Calculated properties

Mg30NiVO32 (magnesium nickel vanadium oxide) in P4/mmm, No. 123 by r2SCAN+U -> highest phonon frequency 697 cm-1, highest longitudinal phonon frequency at gamma 695 cm-1, mean phonon frequency 397 cm-1, Debye temperature of the mean phonon frequency 762 K, widest phonon gap 0 cm-1, zero point energy 73.9 meV/atom
Sc-Fe-Pd compound Sc2FePd9 in P4/mmm, No. 123 by r2SCAN -> resistivity times mean free path along worst axis 21.9 ×10⁻¹⁶ Ω m², spin polarisation of current 16 %
La4As3 in I-43d, (100) surface, ending in 2 La over 2 As by r2SCAN+rVV10 -> work function 2.70 eV
Mn-Ni-Pt compound MnNi3Pt4 in Pmma, No. 51 by r2SCAN -> energy of formation -0.25 eV/atom
Na3Li3Cr2F12 in Ia-3d by r2SCAN+U -> rms displacement along one axis at 0 K (Na) 0.069 Å, rms displacement along one axis at 0 K (Li) 0.080 Å, rms displacement along one axis at 0 K (Cr) 0.041 Å, rms displacement along one axis at 0 K (F) 0.064 Å
Ti-Nb-Ga compound Ti2NbGa in Fm-3m, No. 225 by r2SCAN -> electron-phonon coupling constant λ 0.456, electrons' mean free path at 300 K 4.014 nm
Ca2NiSi (calcium nickel silicide) in R3m, No. 160 by r2SCAN+rVV10 -> shear modulus 15.2 GPa, Young's modulus 39.8 GPa, Poisson ratio 0.31, density 2.66 g/cm³, hydrostatic bulk modulus 32.2 GPa, universal anisotropy index 3.9
amorphous Zr28.3La7.5O57.2N7.1 by r2SCAN+rVV10 (remark: a learned potential made the glass) -> mean Born charge (La) 4.36 e, mean Born charge (N) -3.26 e, mean Born charge (O) -2.66 e, mean Born charge (Zr) 5.04 e
ordered Sr0.5Ca0.5O in P4/mmm, No. 123 by r2SCAN -> lowest optical phonon at the zone centre (negative if imaginary) 157.2 cm⁻¹, mean lattice thermal conductivity at 300 K 8.331 W/(m K), lattice thermal conductivity across the c axis at 300 K 8.607 W/(m K), mean lattice thermal conductivity at 300 K with a single isotope of each element 8.383 W/(m K)
zincblende boron nitride, carbon atom occupying a nitrogen lattice site adjacent to a hydrogen interstitial by PBE0 -> binding energy (positive if they attract) (C_N(-1) + H_i(+1) → C_N–H_i(0)) 2.30 eV, binding energy (positive if they attract) (C_N(-1) + H_i(-1) → C_N–H_i(-2)) -0.60 eV
In2Te2Se in I41md, No. 109 by r2SCAN+rVV10 shifted to the HSE06 gap -> theoretical onset above band gap 0.06 eV, onset of direct absorption at 10 per μm 2.85 eV, direct absorption at 589 nm 2.0 per μm, efficiency of an ideal solar cell 0.5 μm thick by direct absorption 22.4 %
CaNi2Si (calcium nickel silicide) in R-3m, No. 166 by PBEsol -> resistivity times mean free path, ρλ (mean over directions) 9.398 10⁻¹⁶ Ω m², resistivity times mean free path, ρλ (in the basal plane) 6.711 10⁻¹⁶ Ω m², resistivity times mean free path, ρλ (along c) 47.19 10⁻¹⁶ Ω m², Poisson's ratio (Hill average) 0.300, longitudinal speed of sound in a polycrystal 5.557 km/s, transverse speed of sound in a polycrystal 2.972 km/s